Calculations on O4 Pb1 Pt1 (P2/m) with MACE-MPA-0 (machine-learned potential) yield a min. optical phonon freq. at Γ (imag. as negative) of 105.4 cm^-1.
Calculations on the FeP$_2$(010)/CsPbF$_3$(110) heterojunction with r²SCAN+rVV10 with HSE06 band edges yield a valence-band offset (FeP$_2$ minus CsPbF$_3$) of 0.14 eV.
Calculations on tetragonal NiBe$_2$ (I4/mmm) with r2SCAN meta-GGA (remark: the magnetic order is undecided) yield a magnetic moment of 0.12 μ_B/atom.
With r2SCAN meta-GGA, we obtain for rhombohedral yttrium scandate (R$\bar{3}$) an ion-clamped dielectric constant of 4.12, an ionic dielectric constant ε$_{ion}$ of 13.1, a refractive index (RI) of 2.03, a n$_{max}$ − n$_{min}$ of 0.064, an optical reflectivity at photon energies below E$_g$ of 0.116 and an electronic part of the polarisability (α$_{el}$) of 7.94 Å³ per formula unit.